Computed values

Calculations on holes in Ba4SrAu2O8 (I4/mmm) with r2SCAN+SOC yield a maximum PF/τ at 300 K of 9.5 ×10¹⁰ W/(m K² s), a maximum PF/τ at 600 K of 22 ×10¹⁰ W/(m K² s) and a maximum PF/τ at 900 K of 27 ×10¹⁰ W/(m K² s).
Calculations on p-type conduction in Nb2Rh2GaSb (niobium rhodium gallium antimonide) (I-42d) with HSE06+SOC yield a maximum PF/τ at 300 K of 7.2 ×10¹⁰ W/(m K² s), a maximum PF/τ at 600 K of 22 ×10¹⁰ W/(m K² s) and a maximum PF/τ at 900 K of 37 ×10¹⁰ W/(m K² s).
Calculations on n-type carriers in InGa2As3 (indium gallium arsenide) (Cc) with HSE06+SOC yield a maximum power factor divided by relaxation time at 600 K with a Seebeck coefficient magnitude of at least 100 μV/K of 2.4 ×10¹⁰ W/(m K² s).
Calculations on n-type carriers in germanium disulfide (GeS2) (I-42d) with r2SCAN+SOC yield a maximum PF/τ at 300 K of 10 ×10¹⁰ W/(m K² s), a maximum PF/τ at 600 K of 30 ×10¹⁰ W/(m K² s) and a maximum PF/τ at 900 K of 49 ×10¹⁰ W/(m K² s).